Zr4AlC3 (zirconium aluminum carbide) (P63/mmc) | PBEsol | total spin moment per formula unit: 0.00 μB
NdCo2Cd intermetallic (Pmma) | PBEsol+SOC (remark: 4f moments left out; another spin order may be lower) | total magnetic moment per formula unit: 2.31 μB
Y8P3I8 (P2/m) | r²SCAN+rVV10 | magnetic moment per formula unit: 0.00 μB
CaYPt2 intermetallic (Fm-3m) | r²SCAN | net moment: 0.00 μB per formula unit
Fe4Pt3Co intermetallic (C2/m) | HSE06 (remark: another spin order may be lower) | total spin moment: 15.89 μB per formula unit
Hf3GeO8 (P-43m) | r²SCAN+rVV10 | total magnetic moment: 0.00 μB per formula unit
Mn23GeF48 (P1) | r²SCAN+U | magnetic moment: 5.00 μB per formula unit
LaCoZn6 (P4/mmm) | HSE06 (remark: not the ground state; doubtful) | magnetic moment: 2.07 μB/formula unit
Ag2Al2SeS3 (C2) | r²SCAN+rVV10 | magnetic moment: 0.00 μB per formula unit
Gd3Co6Ge2 (Im-3m) | PBE+U (remark: another spin order may be lower) | magnetic moment: 17.59 μB per formula unit
CdAs (cadmium arsenide) (P42/mnm) | r²SCAN+rVV10 | magnetic moment: 0.00 μB per formula unit
B2 TiCu | r²SCAN | net magnetic moment: 1.0 μB per formula unit
Y4Sn3 intermetallic (I-43d) | r²SCAN | magnetic moment per formula unit: 0.00 μB
Y4Se7 (yttrium selenide) (P-4b2) | optB86b-vdW | total spin moment per formula unit: 0.00 μB
CaFe4Al8 intermetallic (I4/mmm) | r²SCAN | total spin moment: 7.89 μB/formula unit
K2W3Mo3Te6 (potassium tungsten molybdenum telluride) (P21/m) | r²SCAN+rVV10 | net magnetic moment: 0.00 μB per formula unit
Tl2ReF6 (thallium rhenium fluoride) (P-3m1) | r²SCAN | total spin moment per formula unit: 0.00 μB
InAlF4 (indium aluminum fluoride) (P6222) | PBE | total spin moment: 0.00 μB/formula unit
BiAsO4 (bismuth arsenate) (C2/c) | r²SCAN | magnetic moment: 0.00 μB/formula unit
Nd4Ru3OsSi4 (neodymium ruthenium osmium silicide) (P-4m2) | r²SCAN (remark: 4f moments left out) | magnetic moment per formula unit: 0.00 μB
Sr2SbVO6 (Pm) | revPBE (remark: another spin order may be lower) | magnetic moment: 0.75 μB/formula unit
AuCuFe2As2 (gold copper iron arsenide) (P-4m2) | PBE (remark: another spin order may be lower) | total spin moment: 4.32 μB per formula unit
Sr7CaIr2O12 (strontium calcium iridium oxide) (R32) | r²SCAN | magnetic moment: 2.00 μB per formula unit
Mn2RhPt intermetallic (Pmmm) | r²SCAN | total magnetic moment per formula unit: 0.00 μB